Simulation summary

At the r2SCAN meta-GGA level, SrRu2Ga2B [P4/mmm] shows an interband ε2 (3 eV) of 9.7 and an interband ε2 (5 eV) of 7.7.